Calculated properties

## BaMgAg2Zn2 [P-3m1]
r2SCAN results
elastic constant (C11): 95.4 GPa
elastic constant (C12): 40.9 GPa
elastic constant (C13): 26.8 GPa
elastic constant (C33): 72.1 GPa
elastic constant (C44): 11.5 GPa
elastic constant (C14): 2.7 GPa

## Nb [Im-3m]
r2SCAN results
calculated band gap: 0.00 eV
experiment: band gap 0 eV (a metal, no gap)

## TiSnS₂ [No. 156]
r2SCAN+rVV10 results
absorption of a small sphere in water (400 to 700 nm): 22 μm²/μm³
absorption of a small sphere in water (700 to 1350 nm): 6.9 μm²/μm³

## K3Au2Br [P4/mmm]
r2SCAN results
calculated smallest direct gap: 2.038 eV

## CaLaBi [No. 139]
r2SCAN+rVV10 results
field gradient Vzz (Ca): -1.01 ×10²¹ V/m²
field gradient's asymmetry (Ca): 0.00
quadrupole coupling size (Ca): 0.996 MHz
highest NQR line (Ca): 0.213 MHz
field gradient Vzz (La): -15.1 ×10²¹ V/m²
field gradient's asymmetry (La): 0.63

## Ti₂Nb₃Ru₅ [No. 123]
HSE06 results
density of states within about 0.2 eV of the Fermi level: 0.692 states/eV per atom

## Hf₂VS₂Se₄ [No. 164], uniaxially strained by +1.6% along [0001], zero transverse strain
LDA results
density of states within about 0.2 eV of the Fermi level: 0.250 states/eV per atom
spin polarisation near the Fermi level: 67.78 %
largest spin moment on one atom: 1.118 μB

## TaMnCo₂ [No. 225], neutral vacancy on the Mn sublattice, vs. pure elements, 32 atoms/cell
r2SCAN+rVV10 results
formation energy: 3.59 eV